When K3Pb2PaS6 [C2/m] is calculated with r2SCAN+rVV10 (remark: without LO-TO splitting), the highest-frequency Γ mode without LO–TO splitting is 319 cm^-1. We ran PET-OMat-S (machine-learned potential) on Y2ZrP3 [I4/mmm] (under biaxial strain of -0.5% in the (001) plane) (remark: without LO-TO splitting) and found that its highest-frequency Γ mode without LO–TO splitting is 321 cm^-1. When La5YO9 [P31m] is calculated with DFT (PBEsol) (remark: without LO-TO splitting), the highest-frequency Γ mode without LO–TO splitting is 521 cm^-1. When Ba3Sc2O6 [I4/mmm] is calculated with DFT (r2SCAN) (remark: without LO-TO splitting), the highest-frequency Γ mode without LO–TO splitting is 637 cm^-1. We ran DFT (r2SCAN) on Ag2SeO4 [I-42m] (remark: without LO-TO splitting) and found that its highest-frequency Γ mode without LO–TO splitting is 816 cm^-1. We ran SevenNet-0 (machine-learned potential) on Hf3Co2Ag3 [P-62m] (remark: without LO-TO splitting) and found that its highest-frequency Γ mode without LO–TO splitting is 175 cm^-1. When K2HOCl [P2_1/m] is calculated with MACE-MPA-0 (machine-learned potential) (remark: without LO-TO splitting), the highest-frequency Γ mode without LO–TO splitting is 3645 cm^-1. When Pd2AlPb3 [Fmm2] is calculated with DFT (PBEsol) (remark: without LO-TO splitting), the highest-frequency Γ mode without LO–TO splitting is 180 cm^-1. When Ag3P2O7 [Imma] is calculated with DFT (r2SCAN) (remark: without LO-TO splitting), the highest-frequency Γ mode without LO–TO splitting is 1120 cm^-1. We ran DFT (PBEsol) on TiIrSi2 [Pmn21] (remark: without LO-TO splitting) and found that its highest-frequency Γ mode without LO–TO splitting is 417 cm^-1. When HgSb2S4 [C2/m] is calculated with DFT (PBEsol) (remark: without LO-TO splitting), the highest-frequency Γ mode without LO–TO splitting is 352 cm^-1. We ran MACE-MPA-0 (machine-learned potential) on LaCeIr2Ga6 [Amm2] (under biaxial strain of +1% in the (001) plane) (remark: without LO-TO splitting) and found that its highest-frequency Γ mode without LO–TO splitting is 240 cm^-1. When BaSrTe4 [P4/nbm] is calculated with r2SCAN+rVV10 (remark: without LO-TO splitting), the highest-frequency Γ mode without LO–TO splitting is 182 cm^-1. We ran DFT (r2SCAN) on Y3MnGaS7 [P6_3] (remark: without LO-TO splitting) and found that its highest-frequency Γ mode without LO–TO splitting is 387 cm^-1. When Y2In2BN5 [R-3m] is calculated with HISS (remark: without LO-TO splitting), the highest-frequency Γ mode without LO–TO splitting is 767 cm^-1. We ran DFT (PBEsol) on ScPtGa [P-62m] (remark: without LO-TO splitting) and found that its highest-frequency Γ mode without LO–TO splitting is 263 cm^-1.